Cr1 Ir1 O6 Zn1 (P4₂nm) by DFT-r2SCAN (remark: without LO-TO splitting) => top optical phonon 714 cm-1
In (Fm-3m) by DFT-r2SCAN => interband ε2 (3 eV) 4.1, interband ε2 (5 eV) 0.86
Ba1 Mg8 Zn4 (I4/mmm) by DFT-r2SCAN => resistivity times mean free path along worst axis 23.4 ×10⁻¹⁶ Ω m²
Cl1 O4 Sb3 (P2/c) by DFT-r2SCAN => energy of formation -1.4 eV/atom
MgZnS2 (P-4m2) by DFT-r2SCAN => gap slope with pressure 65.0 meV/GPa, calculated gap slope with log volume -4.44 eV, calculated least direct gap slope with log volume -4.44 eV, hydrostatic bulk modulus 68.4 GPa
As1 Nb4 Ni1 (P4/mcc), neutral As-on-Ni antisite defect (As_Ni), pure-element reservoirs, 24-atom supercell by r²SCAN+rVV10 => defect formation energy -1.3 eV
Al3 C3 Ti1 (P6₃/mmc) by DFT-r2SCAN => plasma frequency 3.75 eV, rms Fermi velocity 5.40 ×10⁵ m/s, resistivity times mean free path 19.3 ×10⁻¹⁶ Ω m², lowest plasma frequency 0.69 eV, highest plasma frequency 4.57 eV, resistivity times mean free path along best axis 13.0 ×10⁻¹⁶ Ω m²
B4 Fe4 Pr1 (P4₂/n), (1 1 0) face by DFT-r2SCAN => surface energy 2.1 J/m2
B4 Os4 Sm1 (P4₂/n) by DFT-r2SCAN => interband ε2 (3 eV) 19, interband ε2 (5 eV) 12
B1 Co1 O5 Ru1 (P2₁/c) by r²SCAN+U => largest atomic moment 2.50 μB, magnetisation 0.00 T, lead of parallel spins over the best other order -145 meV per magnetic atom
Ag1 Np1 Rb1 Se3 (Cmcm), 237Np Mössbauer resonance by r²SCAN+rVV10 => isomer shift against NpAl2 (Np) 4 mm/s
Cs2PaUS6 (Fm-3m) by DFT-HSE06 => calculated least direct gap 1.60 eV